Calculated properties

crystal; symmetry; case; method; remark; result
Ag2AlCa2; No. 71; -; r²SCAN; -; "Drude plasma frequency 4.32 eV; RMS Fermi velocity 6.57 ×10⁵ m/s; λ × ρ0 19.0 ×10⁻¹⁶ Ω m²; min. plasma freq. 2.83 eV; largest principal value of ωp 5.63 eV; product of resistivity and electron mean free path along the most favourable axis 12.4 ×10⁻¹⁶ Ω m²"
BaPdO2; Cmcm; -; r²SCAN; -; calculated minimum vertical gap between the valence and conduction bands 1.27 eV
K3GeO3(NH2); P-1; at 300 K; r²SCAN; -; "frequency below which phonons contribute 50% of κL in 100 nm grains 48 cm-1; frequency below which phonons contribute 90% of κL in 100 nm grains 147 cm-1"
B2GeNb4P; No. 187; -; r²SCAN; -; "interband ε2 at 0.5 eV 29; interband ε2 at 0.75 eV 25; interband ε2 at 1 eV 27; interband ε2 at 1.25 eV 25; interband ε2 at 1.5 eV 24; interband ε2 at 2 eV 22"
Ba3Bi2O6; No. 2; -; HSE06; -; "calculated minimum vertical gap between the valence and conduction bands 4.08 eV; calculated SOC-corrected band gap 3.99 eV; calculated direct band gap with SOC 4.01 eV"
AlCu2Hf2InPt2; No. 115; -; r²SCAN; -; "optical absorption per unit volume of a small spherical particle in water between 400 and 700 nm 14 μm²/μm³; optical absorption per unit volume of a small spherical particle in water between 700 and 1350 nm 3.3 μm²/μm³"
tetragonal ZnSnSb2 (110)/tetragonal AgGaTe2 (110); -; -; r2SCAN+rVV10; -; "work of separation W_sep 1.02 J m⁻²; minimum atom–atom separation across the interface 2.62 Å; interface dipole -0.08 eV"
NbRu2Al; Fm-3m; Pd substituting for Al, 1 in 8; r2SCAN+rVV10; -; mean density of states in a window of roughly ±0.4 eV centred on EF 0.384 states/eV per atom
Hf0.114Zr0.886S2; No. 164; disordered solid solution; HSE06; -; "calculated SOC-corrected band gap 1.68 eV; smallest direct gap among the calculated k-points 2.41 eV; calculated band-gap bowing 0.09 eV"
Cl4Ta; No. 12; holes in the valence band; r2SCAN + spin-orbit coupling; "The undoped crystal's own electrons and holes change the coefficient by 10 μV/K or more up to 10¹⁹ per cm³ at 900 K, and the second set's often at heavier doping and lower temperature too. Those values, of which some even have their sign reversed, hang on the gap, and on giving electrons and holes the same relaxation time. r2SCAN usually makes a gap too narrow. HSE06 gives these bands a gap of 2.09 eV; The holes are so heavy that they may hop rather than move in bands, which the calculation assumes"; "thermopower S with 1e+18 carriers/cm³ at room temperature 776 uV/K; thermopower S with 1e+19 carriers/cm³ at room temperature 578 uV/K; thermopower S with 1e+20 carriers/cm³ at room temperature 379 uV/K; thermopower S with 1e+21 carriers/cm³ at room temperature 171 uV/K"
RbCmO2; No. 166; -; r²SCAN; -; total magnetic moment 0.00 μB per formula unit
AlGaN (Al fraction 0.1875)/In0.0625Al0.3125Ga0.625N heterostructure on a (0001) GaN substrate; -; -; HSE06 + spin-orbit coupling; -; "conduction band offset Ec(In0.0625Al0.3125Ga0.625N) − Ec(Al0.1875Ga0.8125N) -0.023 eV; calculated band gap Eg of Al0.1875Ga0.8125N 3.572 eV; calculated band gap Eg of In0.0625Al0.3125Ga0.625N 3.471 eV"